Computed values

When Pd6PtBi2 [C2/m] is calculated with r2SCAN meta-GGA, the elastic stiffness C11 is 185 GPa, the elastic stiffness C12 is 137 GPa, the elastic stiffness C13 is 125 GPa, the elastic stiffness C22 is 177 GPa, the elastic stiffness C23 is 128 GPa and the elastic stiffness C33 is 189 GPa. When trigonal W2Mo [P-3m1] is calculated with r2SCAN meta-GGA, the elastic stiffness C11 is 497 GPa, the elastic stiffness C12 is 201 GPa, the elastic stiffness C13 is 214 GPa, the elastic stiffness C33 is 486 GPa, the elastic stiffness C44 is 160 GPa and the elastic stiffness C14 is 18.6 GPa. We ran r2SCAN meta-GGA on rhombohedral sodium azide [R-3m] (remark: elastically unstable) and found that its elastic stiffness C11 is 37.8 GPa, its elastic stiffness C12 is 14.0 GPa, its elastic stiffness C13 is 21.8 GPa, its elastic stiffness C33 is 104 GPa, its elastic stiffness C44 is -6.3 GPa and its elastic stiffness C14 is -0.4 GPa. When LaRu2AlC [Cmcm] is calculated with r2SCAN meta-GGA, the elastic stiffness C44 is 41.5 GPa, the elastic stiffness C55 is 79.1 GPa and the elastic stiffness C66 is 57.3 GPa. We ran r²SCAN+rVV10 on W2SeS3 [Pm] and found that its elastic stiffness C11 is 241 GPa, its elastic stiffness C12 is 54.6 GPa, its elastic stiffness C13 is 12.8 GPa, its elastic stiffness C22 is 242 GPa, its elastic stiffness C23 is 12.4 GPa and its elastic stiffness C33 is 43.8 GPa. We ran r2SCAN meta-GGA on monoclinic barium monofluorophosphate [P21/c] and found that its elastic stiffness C11 is 76.6 GPa, its elastic stiffness C12 is 36.7 GPa, its elastic stiffness C13 is 44.1 GPa, its elastic stiffness C22 is 81.8 GPa, its elastic stiffness C23 is 45.9 GPa and its elastic stiffness C33 is 75.3 GPa. We ran r2SCAN meta-GGA on tetragonal TaPd6Ga [P4/mmm] and found that its elastic stiffness C11 is 287 GPa, its elastic stiffness C12 is 155 GPa, its elastic stiffness C13 is 153 GPa, its elastic stiffness C33 is 271 GPa, its elastic stiffness C44 is 99.6 GPa and its elastic stiffness C66 is 111 GPa. We ran r²SCAN+U+rVV10 and HSE06 on Mn3VSe4 [P-43m] and found that its elastic stiffness C11 is 41.5 GPa, its elastic stiffness C12 is 16.9 GPa, its elastic stiffness C13 is 20.2 GPa, its elastic stiffness C33 is 49.8 GPa, its elastic stiffness C44 is 12.6 GPa and its elastic stiffness C14 is 0.7 GPa. When monoclinic Sr3Pd2Si4 [C2/m] is calculated with r2SCAN meta-GGA, the elastic stiffness C44 is 42.7 GPa, the elastic stiffness C55 is 52.6 GPa, the elastic stiffness C66 is 40.4 GPa, the elastic stiffness C15 is -7.6 GPa, the elastic stiffness C25 is -16.5 GPa and the elastic stiffness C35 is -20.2 GPa. We ran r2SCAN meta-GGA on orthorhombic SrMg2MoN4 [Pmn21] and found that its elastic stiffness C11 is 189 GPa, its elastic stiffness C12 is 109 GPa, its elastic stiffness C13 is 91.8 GPa, its elastic stiffness C22 is 126 GPa, its elastic stiffness C23 is 53.0 GPa and its elastic stiffness C33 is 175 GPa. We ran r2SCAN meta-GGA on monoclinic VPdAu2 [P21/m] and found that its elastic stiffness C11 is 213 GPa, its elastic stiffness C12 is 141 GPa, its elastic stiffness C13 is 106 GPa, its elastic stiffness C22 is 191 GPa, its elastic stiffness C23 is 129 GPa and its elastic stiffness C33 is 215 GPa. We ran r²SCAN+rVV10 on orthorhombic Ag2GeTe2Se [Cmc21] and found that its elastic stiffness C44 is 9.3 GPa, its elastic stiffness C55 is 12.7 GPa and its elastic stiffness C66 is 12.4 GPa. We ran r2SCAN meta-GGA on tetragonal Na5YMo4O16 [I41/a] and found that its elastic stiffness C11 is 93.6 GPa, its elastic stiffness C12 is 34.6 GPa, its elastic stiffness C13 is 40.6 GPa, its elastic stiffness C33 is 85.1 GPa, its elastic stiffness C44 is 24.3 GPa and its elastic stiffness C66 is 22.1 GPa. When KTi2Cl6 [C2/m] is calculated with r²SCAN+U+rVV10, the elastic stiffness C11 is 47.4 GPa, the elastic stiffness C12 is 18.9 GPa, the elastic stiffness C13 is 16.3 GPa, the elastic stiffness C22 is 49.4 GPa, the elastic stiffness C23 is 16.1 GPa and the elastic stiffness C33 is 23.3 GPa. When C10H10N2NaO4ReS2 [P-1] is calculated with r²SCAN+rVV10, the elastic stiffness C11 is 21.3 GPa, the elastic stiffness C12 is 14.6 GPa, the elastic stiffness C13 is 12.1 GPa, the elastic stiffness C22 is 36.1 GPa, the elastic stiffness C23 is 10.2 GPa and the elastic stiffness C33 is 32.0 GPa. We ran r2SCAN meta-GGA on La6Ru2Au [C2/m] and found that its elastic stiffness C46 is 0.6 GPa. When orthorhombic HfIrCu [Cmcm] is calculated with r2SCAN meta-GGA, the elastic stiffness C11 is 288 GPa, the elastic stiffness C12 is 153 GPa, the elastic stiffness C13 is 164 GPa, the elastic stiffness C22 is 261 GPa, the elastic stiffness C23 is 151 GPa and the elastic stiffness C33 is 288 GPa. We ran r²SCAN+rVV10 and r²SCAN on BaHgSe2 [Pmc21] and found that its elastic stiffness C44 is 23.9 GPa, its elastic stiffness C55 is 14.5 GPa and its elastic stiffness C66 is 17.6 GPa. When tetragonal Ti8Cu3Ag [P4/mmm] is calculated with r2SCAN meta-GGA, the elastic stiffness C11 is 212 GPa, the elastic stiffness C12 is 65.6 GPa, the elastic stiffness C13 is 112 GPa, the elastic stiffness C33 is 168 GPa, the elastic stiffness C44 is 88.4 GPa and the elastic stiffness C66 is 41.9 GPa. We ran r2SCAN meta-GGA on tetragonal GeV4S8 [I-4m2] and found that its elastic stiffness C11 is 125 GPa, its elastic stiffness C12 is 25.4 GPa, its elastic stiffness C13 is 39.4 GPa, its elastic stiffness C33 is 116 GPa, its elastic stiffness C44 is 52.9 GPa and its elastic stiffness C66 is 40.1 GPa. We ran r2SCAN meta-GGA on Co2Ni2Pt [C2/m] and found that its elastic stiffness C44 is 122 GPa, its elastic stiffness C55 is 79.3 GPa, its elastic stiffness C66 is 140 GPa, its elastic stiffness C15 is 32.8 GPa, its elastic stiffness C25 is -26.8 GPa and its elastic stiffness C35 is -36.4 GPa. When orthorhombic Hf3Mn [Immm] is calculated with r2SCAN meta-GGA, the elastic stiffness C44 is 80.9 GPa, the elastic stiffness C55 is 82.1 GPa and the elastic stiffness C66 is 54.2 GPa. When tetragonal Ti2PdPtCu2In2 [P-4m2] is calculated with r2SCAN meta-GGA, the elastic stiffness C11 is 234 GPa, the elastic stiffness C12 is 83.3 GPa, the elastic stiffness C13 is 148 GPa, the elastic stiffness C33 is 163 GPa, the elastic stiffness C44 is 72.6 GPa and the elastic stiffness C66 is 8.5 GPa. We ran r2SCAN meta-GGA on rhombohedral Ni4Al3Ge [R3] and found that its elastic stiffness C15 is -4.7 GPa. When monoclinic Hf2TiNi2Rh2As4 [Pm] is calculated with r2SCAN meta-GGA, the elastic stiffness C11 is 232 GPa, the elastic stiffness C12 is 114 GPa, the elastic stiffness C13 is 106 GPa, the elastic stiffness C22 is 229 GPa, the elastic stiffness C23 is 124 GPa and the elastic stiffness C33 is 262 GPa. We ran r²SCAN+rVV10 on rhombohedral CaIn2As2 [R-3m] and found that its elastic stiffness C11 is 109 GPa, its elastic stiffness C12 is 26.9 GPa, its elastic stiffness C13 is 31.2 GPa, its elastic stiffness C33 is 100 GPa, its elastic stiffness C44 is 30.8 GPa and its elastic stiffness C14 is 11.0 GPa. When Nb2CP MAX phase is calculated with r2SCAN meta-GGA, the elastic stiffness C11 is 383 GPa, the elastic stiffness C12 is 119 GPa, the elastic stiffness C13 is 172 GPa, the elastic stiffness C33 is 416 GPa and the elastic stiffness C44 is 193 GPa. When monoclinic ScPtZn11 [C2/m] is calculated with r2SCAN meta-GGA, the elastic stiffness C11 is 152 GPa, the elastic stiffness C12 is 78.8 GPa, the elastic stiffness C13 is 83.6 GPa, the elastic stiffness C22 is 156 GPa, the elastic stiffness C23 is 87.9 GPa and the elastic stiffness C33 is 158 GPa. We ran r²SCAN and HSE06 on monoclinic barium vanadium sulfide [Cc] and found that its elastic stiffness C44 is 18.6 GPa, its elastic stiffness C55 is 13.8 GPa, its elastic stiffness C66 is 24.9 GPa, its elastic stiffness C15 is 8.1 GPa, its elastic stiffness C25 is 1.8 GPa and its elastic stiffness C35 is 7.9 GPa. We ran r2SCAN meta-GGA on rhombohedral AgIn2SbO6 [R3] and found that its elastic stiffness C15 is 4.1 GPa. When monoclinic Co2Ni4Pd3 [C2/m] is calculated with r2SCAN meta-GGA, the elastic stiffness C44 is 124 GPa, the elastic stiffness C55 is 101 GPa, the elastic stiffness C66 is 114 GPa, the elastic stiffness C15 is -13.4 GPa, the elastic stiffness C25 is 1.3 GPa and the elastic stiffness C35 is -1.6 GPa. We ran r2SCAN meta-GGA on Ba5Pd2Bi [I4/mcm] and found that its elastic stiffness C11 is 39.0 GPa, its elastic stiffness C12 is 19.5 GPa, its elastic stiffness C13 is 17.0 GPa, its elastic stiffness C33 is 32.2 GPa, its elastic stiffness C44 is 10.4 GPa and its elastic stiffness C66 is 8.0 GPa.